DFT results

When a hexagonal Ta$_{4}$AlC$_{3}$(0001)/tetragonal CuInSe$_{2}$(110) stack is calculated with r²SCAN+rVV10, the shortest distance across the interface is 2.60 Å and the interfacial dipole is 0.17 eV.

When a monoclinic TaSb$_{2}$(001)/orthorhombic Ag$_{2}$BaSnS$_{4}$(010) stack is calculated with r²SCAN+rVV10, the shortest distance across the interface is 2.43 Å and the interfacial dipole is -1.31 eV.

When a cubic Pd$_{3}$Sn(100)/tetragonal InGaAs$_{2}$(100) [zincblende (110)] stack is calculated with r²SCAN+rVV10, the shortest distance across the interface is 2.45 Å and the interfacial dipole is 0.417 eV.

We ran r²SCAN+rVV10 on an orthorhombic BaAu$_{2}$P$_{4}$(001)/cubic CdTe(110) stack and found that its shortest distance across the interface is 2.53 Å.